Simulation summary

Q: What does r2SCAN+U give for BiCuTeO6 [P42nm, no. 102]?
A: The formation energy is -1.02 eV per atom.

Task: estimate the SevenNet-l3i5+D3(BJ) (machine-learned potential) result for La3NTe3 [C2/m, no. 12].
Answer: formation energy -1.67 eV per atom

Q: What does DFT (r2SCAN) give for Nb3C3Sb [I4/mmm, no. 139]?
A: The formation energy is -0.50 eV per atom.

Task: estimate the DFT (r2SCAN) result for a randomly mixed alloy of Sc0.75Y0.25B2 [P6/mmm, no. 191].
Answer: formation energy -0.81 eV per atom